Calculations on 4H-SnS2 [P63mc] ((0001) in-plane biaxial strain of -1.6%) with PBE+D3 yield a total energy per atom referenced to zero strain of 5.519 meV per atom and an average in-plane stress (tensile positive) of -2.433 GPa.

Calculations on AlSb ((001) in-plane biaxial strain of +2%) with PET-MAD-S 1.6 (machine-learned potential) yield a total energy per atom referenced to zero strain of 5.284 meV per atom and an average in-plane stress (tensile positive) of 1.422 GPa.

Calculations on LaCrGe3 [P63/mmc] (-2% biaxial strain in the (0001) plane) with r²SCAN+rVV10 (remark: doubtful) yield a total energy per atom referenced to zero strain of 12.96 meV per atom and an average in-plane stress (tensile positive) of -5.599 GPa.

Calculations on ordered GaP0.5As0.5 [P3m1] ((0001) in-plane biaxial strain of +2.4%) with PBE+D3 yield a total energy per atom referenced to zero strain of 13.04 meV per atom and an average in-plane stress (tensile positive) of 3.803 GPa.

Calculations on GeSSe [P3m1] (uniaxial strain ε = -1.5% along [0001]) with r²SCAN+D3(BJ) yield a total energy per atom referenced to zero strain of 0.662 meV per atom and a σ (uniaxial, tension positive) of -0.479 GPa.

Calculations on NaTl-type LiZn (+5.4% [001]/[110] shear strain) with PET-MAD-S 1.6 (machine-learned potential) yield a total energy per atom referenced to zero strain of 5.443 meV per atom and a shear stress σ_s of 2.263 GPa.

With MACE-MPA-0 (machine-learned potential), we obtain for ordered Mg0.75Cd0.125Zn0.125O [C2/m] (uniaxial strain ε = +2.25% along [100]) a total energy per atom referenced to zero strain of 3.986 meV per atom and a σ (uniaxial, tension positive) of 5.546 GPa.

With PET-OMAD-S (machine-learned potential), we obtain for C15 TaV2 [Fd-3m] ((001) in-plane biaxial strain of +3%) a total energy per atom referenced to zero strain of 16.86 meV per atom and an average in-plane stress (tensile positive) of 5.995 GPa.

Calculations on B2NP [P3m1] (+2.4% strain along [1-100], no Poisson relaxation) with GFN1-xTB (tight binding) yield a total energy per atom referenced to zero strain of 6.393 meV per atom and a σ (uniaxial, tension positive) of 8.996 GPa.

Calculations on AlBAs2 [P-4m2] (uniaxial strain ε = +0.5% along [100]) with optB88-vdW yield a total energy per atom referenced to zero strain of 0.226 meV per atom and a σ (uniaxial, tension positive) of 0.769 GPa.

Calculations on ordered Ge0.3Si0.7 [Imm2] ((001) in-plane biaxial strain of +1.6%) with Tersoff (force field) yield a total energy per atom referenced to zero strain of 4.757 meV per atom and an average in-plane stress (tensile positive) of 2.264 GPa.

With LAK, we obtain for tetragonal PbTiO3 ((001) in-plane biaxial strain of -1%) a total energy per atom referenced to zero strain of 0.800 meV per atom and an average in-plane stress (tensile positive) of -1.218 GPa.

Calculations on GaBNAs [P-6m2] (-0.5% biaxial strain in the (0001) plane) with PET-OMAD-S+D3(BJ) (machine-learned potential) yield a total energy per atom referenced to zero strain of 1.257 meV per atom and an average in-plane stress (tensile positive) of -2.709 GPa.

Calculations on zinc-blende AlP [F-43m] (-1.2% biaxial strain in the (001) plane) with PBE+D3 yield a total energy per atom referenced to zero strain of 2.461 meV per atom and an average in-plane stress (tensile positive) of -1.617 GPa.

With PET-MAD-S 1.6 (machine-learned potential), we obtain for K2PtBr4 [P4/mmm] (+2% (001) biaxial strain, out-of-plane dimension fixed) a total energy per atom referenced to zero strain of 2.557 meV per atom and an average in-plane stress (tensile positive) of 0.520 GPa.

With CHGNet 0.3.0 (machine-learned potential), we obtain for GaBNP [P3m1] ((0001) in-plane biaxial strain of +1.5%) a total energy per atom referenced to zero strain of 3.539 meV per atom and an average in-plane stress (tensile positive) of 2.998 GPa.